According to DFT (r2SCAN), orthorhombic CaLu2O4 [Cmcm] has a magnetic moment per atom of 0.0 μ_B/atom.
According to r2SCAN+rVV10, orthorhombic Ga4Ho3 [Immm] (remark: 4f moments left out; the magnetic order is undecided) has a magnetic moment per atom of 0.1 μ_B/atom.
At the r2SCAN+U level, orthorhombic LiO5V2 [Cmc21] shows a magnetic moment per atom of 0.0 μ_B/atom.
According to r2SCAN+D4, tetragonal CS2Si2 [I-4m2] has a magnetic moment per atom of 0.0 μ_B/atom.
At the hybrid DFT (HSE06) level, orthorhombic Al5As3Se3 [Pmm2] shows a magnetic moment per atom of 0.0 μ_B/atom.
According to r2SCAN+rVV10, monoclinic CoI3In [C2/m] (on the lattice of InMnI3) has a magnetic moment per atom of 0.6 μ_B/atom.
At the r2SCAN+rVV10 level, monoclinic Bi4Pd3Rh2 [P21/m] shows a magnetic moment per atom of 0.0 μ_B/atom.
At the DFT (r2SCAN) level, tetragonal MgPd6Pt [P4/mmm] shows a magnetic moment per atom of 0.1 μ_B/atom.
At the DFT (r2SCAN) level, orthorhombic Ac2BeO4 [Pnma] shows a magnetic moment per atom of 0.0 μ_B/atom.
At the MS-PBEl level, cubic CrMn2Pt [Fm-3m] (on the lattice of CrMn2Co) (remark: doubtful) shows a magnetic moment per atom of 1.5 μ_B/atom.
According to r2SCAN+U, cubic CaCu3F12Li4 [Im-3] has a magnetic moment per atom of 0.1 μ_B/atom.
At the DFT (r2SCAN) level, rhombohedral Co9NbTi2 [R-3m] shows a magnetic moment per atom of 0.9 μ_B/atom.
At the vdW-DF3-opt2 level, 1T-NiTe2 [P-3m1] shows a magnetic moment per atom of 0.0 μ_B/atom.
According to r2SCAN+rVV10, triclinic Br5CGd3 [P-1] has a magnetic moment per atom of 0.0 μ_B/atom.
According to DFT (r2SCAN), Fe2Pd3Ni [C2/m] has a magnetic moment per atom of 1.4 μ_B/atom.
At the HSE06+D3 level, tetragonal As2PbSi [I-42d] shows a magnetic moment per atom of 0.0 μ_B/atom.
At the r2SCAN+U level, monoclinic BaNp4O12 [C2/m] shows a magnetic moment per atom of 0.0 μ_B/atom.
According to DFT (r2SCAN), SrMn2AsP [I4mm] has a magnetic moment per atom of 0.0 μ_B/atom.
At the DFT (r2SCAN) level, tetragonal Ge2MnRuSr [I-4m2] shows a magnetic moment per atom of 0.6 μ_B/atom.
At the DFT (r2SCAN) level, triclinic CoFeGeSiTaW [P1] shows a magnetic moment per atom of 0.0 μ_B/atom.
According to DFT (r2SCAN), monoclinic LaN2Sr [C2/m] has a magnetic moment per atom of 0.0 μ_B/atom.
According to DFT (r2SCAN), monoclinic LaMg6Y3 [P21/m] has a magnetic moment per atom of 0.1 μ_B/atom.
According to r2SCAN+rVV10, HgIn4Te2Se [Cm] has a magnetic moment per atom of 0.0 μ_B/atom.
At the hybrid DFT (HSE06) level, monoclinic MgMnMo2O8 [P2] (1 + 1 superlattice) shows a magnetic moment per atom of 0.4 μ_B/atom.
At the DFT (r2SCAN) level, hexagonal Bi2Mn6Ni [P-62m] (-3% biaxial strain in the (10-10) plane, other dimensions held) shows a magnetic moment per atom of 0.0 μ_B/atom.
At the r2SCAN+U level, NiPtCrO6 [P-31c] shows a magnetic moment per atom of 0.2 μ_B/atom.
At the r2SCAN+rVV10 level, triclinic GaMoNbO7 [P1] shows a magnetic moment per atom of 0.0 μ_B/atom.
According to r2SCAN+U, triclinic O24VZr11 [P1] has a magnetic moment per atom of 0.0 μ_B/atom.
According to r2SCAN+rVV10, monoclinic CrCs2Cu2Te4 [C2/m] has a magnetic moment per atom of 0.3 μ_B/atom.
At the PBEsol+SOC level, trigonal Fe2In3 [P-3m1] (-1% biaxial strain in the (0001) plane) shows a magnetic moment per atom of 0.8 μ_B/atom.
According to r2SCAN+U, monoclinic Ba2GdMoO6 [C2/m] has a magnetic moment per atom of 0.0 μ_B/atom.
According to r2SCAN+rVV10, monoclinic AmS3 [P21/m] has a magnetic moment per atom of 0.0 μ_B/atom.